1. TaAu3 (P4/mmm, #123): GGA-PBEsol atomic volume 17 Å³/atom
2. Sr3MnO5 (P4/mmm, #123): r2SCAN+U atomic volume 14 Å³/atom
3. In4BPSb4 (R3m, #160): PET-OMAD-S (machine-learned potential) atomic volume 29 Å³/atom
4. LiScPb2O6 (R3, #146), -0.8% uniaxial strain along [11-20]: GGA-PBEsol atomic volume 12 Å³/atom
5. Y3LuCo4 (Cm, #8), at 5 GPa: GGA-PBEsol atomic volume 18 Å³/atom
6. SnSi5 (P3m1, #156): r²SCAN atomic volume 22 Å³/atom
7. Sr2Ag2In (P4/mbm, #127): r²SCAN atomic volume 29 Å³/atom
8. Al3PSb2 (P3m1, #156): SevenNet-l3i5 (machine-learned potential) atomic volume 27 Å³/atom
9. TlAuI6 (P-1, #2): r2SCAN+rVV10 atomic volume 40 Å³/atom
10. Cr2ZrSe5 (Cmc2_1, #36): r2SCAN+rVV10 atomic volume 22 Å³/atom
11. Tm2Zr5Nb (Amm2): r²SCAN atomic volume 24 Å³/atom
12. Sn2Si3 (R3m): HSE06 atomic volume 26 Å³/atom
13. LaAgCdSb2 (P3m1): HSE06 atomic volume 29 Å³/atom
14. Ca2HfTaAs4 (P2/m, #10): r²SCAN atomic volume 22 Å³/atom
15. RhGa2 (Fm-3m, #225): LDA atomic volume 16 Å³/atom
16. Nd4RuAl (F-43m): r2SCAN+rVV10 atomic volume 27 Å³/atom
17. Au3Zn2Al (Cmmm, #65), at 2.5 GPa: GGA-PBEsol atomic volume 15 Å³/atom
18. CaNi3P2 (C2/m, #12): r²SCAN atomic volume 14 Å³/atom
19. Ta2Bi (P4/nmm, #129): r²SCAN atomic volume 23 Å³/atom
20. TaTiNb4Ge4 (P4/m, #83), +2.25% biaxial strain in the (110) plane: PET-MAD-S 1.6 (machine-learned potential) atomic volume 17 Å³/atom
21. Bi6TeO12 (R-3, #148): r²SCAN atomic volume 16 Å³/atom
22. FrCeAgS3 (Cmcm, #63): r2SCAN+rVV10 atomic volume 28 Å³/atom
23. BaGaSnH (R3m): r²SCAN atomic volume 25 Å³/atom
24. VIr4Ge3 (I4/mmm, #139): SCAN atomic volume 14 Å³/atom